Computed values

Li$_{4}$ZnNpO$_{6}$ (No. 5) | DFT-r2SCAN | distance to the convex hull: 41 meV per atom | cohesive energy: 4.85 eV per atom | D$_{calc}$: 6.02 g cm⁻³ | formation energy with SOC: -2.445 eV per atom
YScIrZn (No. 216) | DFT-r2SCAN | number of 3d electrons per zinc atom in filled states: 9.9 | barycentre of the filled part of the Zn 3d band referenced to the Fermi energy: -7.50 eV
NaOsO3 (Pnma) | r2SCAN+rVV10 (remark: in its own antiferromagnetic order) | magnetization M: 0.00 Bohr magnetons per atom
La3CrAlS7 (P63), neutral O interstitial, 24-atom cell | SCAN+rVV10 | computed largest E$_{g}$ near the Fermi energy: 0.587 eV | computed highest occupied to lowest unoccupied eigenvalue gap: 0.586 eV